Computed values

When B20 chromium monogermanide (+1.5% strain applied along the [111] axis) is calculated with DFT (PBEsol), the length of lattice vector a is 4.712 Å, the volumetric mass density is 7.912 g/cc, the mean nearest-neighbour (NN) spacing is 2.384 Å, the shortest Cr–neighbor distance in the first coordination shell is 2.378 Å, the largest Cr–ligand distance in the first coordination shell is 2.928 Å and the ⟨ε⊥⟩ is -0.371 %. Experiment gives unstrained CrGe (FeSi type, P213) a = 4.78 Å. When RhHgTlI6 (space group P312) is calculated with hybrid DFT (HSE06), the computed minimum direct band gap is 1.912 eV. We ran DFT (r2SCAN) on Pd9HfY2 (space group P4/mmm) and found that its EFG Vzz (Hf) is -2.29 ×10²¹ V/m², its hafnium electric field gradient (EFG) asymmetry parameter is 0.00, its magnitude of the Hf quadrupole coupling constant is 187 MHz and its highest-frequency Hf NQR line is 40.0 MHz. We ran DFT (r2SCAN) on AgO (space group P21/c) (remark: doubtful: two programs disagree under PBEsol) and found that its formation energy is -0.20 eV/atom. Experiment gives AgO (P21/c) a formation enthalpy of -24.7 kJ/mol for Ag2O2 (298 K). When Ni6TiP (space group P4/mmm) is calculated with MACE-MPA-0 (machine-learned potential), the atomic volume is 11.2 Å^3/atom. When Cu2SiS3 (space group Cmc21) is calculated with DFT (r2SCAN), the convex hull distance ΔE_hull is 8 meV/atom, the cohesive energy of the solid is 4.10 eV/atom and the volumetric mass density is 3.99 g/cc. Experiment gives it a density of 3.81 g/cm³ (high-temperature form). When tetragonal HgCdTe2(100) [zincblende (110)] on anti-Ruddlesden–Popper Ca4Bi2O(001), coincidence cell 2 is calculated with r²SCAN+rVV10, the interfacial work of separation is 0.376 J m⁻², the minimum atom–atom distance between film and substrate is 3.03 Å and the interfacial dipole shift is 0.679 eV. When ScBiSeTe2 (space group R-3m) is calculated with r²SCAN+rVV10, the minimum optical phonon frequency ω_min at the Γ point (imaginary modes negative) is 14.99 cm^-1. When GaCoLiF6 (space group P42nm) is calculated with r²SCAN+U, the maximum integrated spin magnetization within an atomic sphere is 2.65 μ_B and the energy difference E_non-AM − EAM between the most stable non-altermagnetic and altermagnetic orders is -0.7 meV per magnetic atom. When AlY4SeS2 (space group P2/m) is calculated with DFT (r2SCAN), the second-order elastic constant C11 is 132 GPa, the second-order elastic constant C12 is 42.3 GPa, the second-order elastic constant C13 is 48.7 GPa, the second-order elastic constant C22 is 132 GPa, the second-order elastic constant C23 is 58.9 GPa and the second-order elastic constant C33 is 123 GPa. When SnPt7 (space group Fm-3m) is calculated with DFT (r2SCAN), the ε2^inter(3 eV) is 12 and the ε2^inter(5 eV) is 6.4. When a Mg-on-Ga substitution in chalcopyrite silver gallium selenide (growth conditions giving the lowest defect formation energy) is calculated with r²SCAN+rVV10 with HSE06 band edges, the formation energy with the Fermi level at midgap is 0.34 eV. When Ga2CuAsS2 (space group I-4m2) is calculated with hybrid DFT (HSE06), the length of lattice vector a is 3.855 Å, the lattice parameter c is 16.37 Å, the volumetric mass density is 4.669 g/cc, the mean nearest-neighbour (NN) spacing is 2.348 Å and the mean separation ⟨d⟩ between copper and its 4 closest neighbors is 2.332 Å. We ran DFT (r2SCAN) on NpZn2HgO6 (space group P-1) and found that its dNN(Zn–O) is 1.89 Å, its dNN(Np–O) is 1.94 Å and its dNN(Hg–O) is 2.00 Å. When Zn14Co3Gd2 (space group R-3m) is calculated with DFT (r2SCAN), the formation energy is -0.23 eV/atom. When AgF (silver fluoride) (space group P63/mmc) is calculated with DFT (r2SCAN), the in-plane (ab) electron effective mass is 0.44 m_e and the electron effective mass me* along the c direction is 0.46 m_e.